Simulation summary

Compound; Symmetry; Functional; Result
Fe2Te3Se; Pm; PET-OMat-S (machine-learned potential); "volume of the unit cell 120.6 Å³; number of formula units Z 1"
La2Ni3RuP4; P-4m2; r2SCAN; "conventional cell volume 157.6 Å³; number of atoms in the cell 10"
NaInAs; P-1; LDA; unit cell volume (Z = 2) 145.8 Å³
spinel zinc gallium oxide; Fd-3m; BEEF-vdW; volume of the unit cell (Z = 8) 609.9 Å³